First-principles data

orthorhombic Na2InO2F in #59 was studied in r2SCAN meta-GGA, where its cell volume V equals 146.8 Å³ and its number of atoms in the cell equals 12. tetradymite-type Sb2Te2Se was studied in r²SCANh, where its cell volume V (hexagonal axes) equals 481.5 Å³ and its number of formula units Z equals 3. orthorhombic RhAgCu2 in #25 was studied in HSE06 hybrid DFT, where its cell volume V (Z = 1) equals 55.70 Å³ and its volume per atom equals 13.92 Å³. tetragonal Na3Ca2Cl7 in #139 was studied in GGA-PBEsol, where its cell volume V (Z = 2) equals 684.3 Å³. Within HSE06 hybrid DFT, CsNaPdSe2 in Imm2 is found to have a cell volume V of 296.4 Å³, a number of atoms in the cell of 10 and a volume per atom of 29.64 Å³. monoclinic ordered Hf0.5Zr0.5PtS3Se in #8 was studied in PET-OMAD-S+D3(BJ) (machine-learned potential), where its cell volume V equals 456.1 Å³ and its number of atoms in the cell equals 24. orthorhombic Ta6PdTe in #63 was studied in GGA-PBEsol, where its cell volume V (32 atoms) equals 605.1 Å³. tetragonal Cr3S2 in #139 was studied in HSE06+D3(BJ), where its cell volume V (10 atoms) equals 126.9 Å³. monoclinic ScAuGa in #12 was studied in GGA-PBEsol, where its cell volume V (12 atoms) equals 216.7 Å³. Within GGA-PBEsol, orthorhombic EuF3 in #62 is found to have a cell volume V (16 atoms) of 200.8 Å³ and a volume per atom of 12.55 Å³. rhombohedral La3YTi4O14 in #166 was studied in r2SCAN meta-GGA, where its cell volume V (hexagonal axes) equals 830.3 Å³, its number of formula units Z equals 3 and its volume per atom equals 12.58 Å³. Within PET-MAD-S 1.6 (machine-learned potential), ScPdAuSn in F-43m is found to have a cell volume V of 296.2 Å³ and a number of atoms in the cell of 16. Within r2SCAN meta-GGA, monoclinic Ag2HgGeSe2S2 in #7 is found to have a cell volume V (Z = 2) of 395.8 Å³ and a volume per atom of 24.74 Å³. rhombohedral NaNbS3 in #148 was studied in vdW-DF-cx, where its cell volume V (hexagonal axes) equals 671.3 Å³ and its number of atoms in the cell equals 30. monoclinic Fr2Li3I2Br3 in #12 was studied in r²SCAN+D3(BJ)-ATM, where its cell volume V (20 atoms) equals 693.7 Å³ and its volume per atom equals 34.69 Å³. Within r2SCAN meta-GGA, HfWTi2O8 in Cm is found to have a cell volume V of 307.0 Å³, a number of formula units Z of 2 and a volume per atom of 12.79 Å³. Within r2SCAN meta-GGA, B2 ScCu in #221 is found to have a cell volume V of 34.10 Å³ and a number of atoms in the cell of 2. Within r2SCAN meta-GGA, cubic HfZr3Co4Ni4In4 in #215 is found to have a cell volume V of 248.9 Å³, a number of formula units Z of 1 and a volume per atom of 15.55 Å³. Within GGA-PBEsol, monoclinic Ba2Ag2ZrSe4S in #8 is found to have a cell volume V (Z = 2) of 505.5 Å³. Within r²SCAN+U, monoclinic MnFe2O4 in #7 is found to have a cell volume V (Z = 2) of 199.6 Å³. Within GGA-PBEsol, fluorite TiO2 is found to have a cell volume V (12 atoms) of 109.2 Å³ and a volume per atom of 9.102 Å³. Within r²SCAN+rVV10, rhombohedral KIn2AcBr6 in #146 is found to have a cell volume V (hexagonal axes) of 1155 Å³ and a number of formula units Z of 3. monoclinic Cu2HgRuSe4 in #10 was studied in r²SCAN+rVV10, where its cell volume V (8 atoms) equals 151.2 Å³. Within PET-MAD-S 1.6 (machine-learned potential), trigonal GeSi2 in #164 is found to have a cell volume V of 125.8 Å³, a number of formula units Z of 2 and a volume per atom of 20.97 Å³.